MACE-MPA-0 (machine-learned potential) run on RuIrGeSi (space group P4mm, #99) finished: unit cell volume = 54.46 Å³, number of atoms in the cell = 4
r²SCAN run on TlSr2LaHf2Zr2O12 (space group P1, #1) finished: cell volume (20 atoms) = 278.6 Å³
r2SCAN+D3(BJ)-ATM run on disilicon dinitride oxide (space group Cc, #9) finished: unit cell volume (20 atoms) = 222.8 Å³
r²SCAN run on Sr2AuCuP2 (space group P-6m2, #187) finished: unit cell volume = 132.2 Å³, number of atoms in the cell = 6
r2SCAN+SOC run on BaAu2 (space group P6/mmm) finished: cell volume (3 atoms) = 84.68 Å³
r²SCAN run on YAgS2 (space group Pnma, #62) finished: cell volume V = 329.9 Å³, number of formula units Z = 4
PBE+D3(BJ) run on tin(II) oxide (space group Cmc21, #36) finished: volume of the conventional unit cell (16 atoms) = 280.1 Å³
r²SCAN run on Zr3Ti6SbO20 (space group P2, #3) finished: unit cell volume (60 atoms) = 646.2 Å³, volume per atom = 10.77 Å³
r2SCAN+rVV10 run on UMnSbN (space group P4/nmm) finished: unit-cell volume = 151.4 Å³, number of formula units Z = 2
r²SCAN run on CaFe2Ga3 (space group Cmcm) finished: cell volume V (Z = 4) = 416.2 Å³
r2SCAN+D3(BJ) run on HfZrTiSSe5 (space group P1, #1) finished: conventional cell volume (Z = 1) = 214.5 Å³
vdW-DF-cx run on CsCl-type thallium monobromide finished: volume of the unit cell = 60.72 Å³, number of atoms in the cell = 2
SCAN run on MgTlO6Br (space group P312, #149) finished: unit cell volume = 103.4 Å³, number of atoms in the cell = 9, volume per atom = 11.49 Å³
r2SCAN+U+rVV10 run on FeZrF7 (space group Cmc21) finished: volume of the unit cell = 1810 Å³, number of formula units Z = 16
PBE+D3(BJ) run on W3MoSe3Te5 (space group Pm) finished: unit cell volume = 275.3 Å³, number of atoms in the cell = 12
PBE run on Al3P2As (space group Imm2, #44) finished: volume of the conventional unit cell = 260.4 Å³, number of formula units Z = 2